Simulation summary

When tetragonal Y2AgAl [P4/mmm] is calculated with DFT (r2SCAN), the spectral width of the hyperbolic regime is 0.00 eV and the absorptive part ε2 of the interband dielectric function averaged from 800 to 2500 nm is 25.
We ran DFT (r2SCAN) on PtRhO4 [P2/m] and found that its DOS at EF with SOC is 0.39 per eV per atom and its cohesion energy calculated with SO coupling is 4.43 eV per atom.